Simulation summary

Calculations on ZrTi4NbN6 [P3m1] with DFT (r2SCAN) yield a unit-cell volume of 121.4 Å³, a number of atoms in the cell of 12 and a volume per atom of 10.11 Å³. With MS0, we obtain for Heusler FeCo2Ge a cell volume of 184.2 Å³ and a number of formula units Z of 4. Calculations on TaRu3 [Pm-3m] with DFT (r2SCAN) yield a unit cell volume of 58.28 Å³ and a number of atoms in the cell of 4. Calculations on InGa2PSb2 [I-4m2] with DFT-PBE yield a cell volume of 344.8 Å³ and a number of atoms in the cell of 12.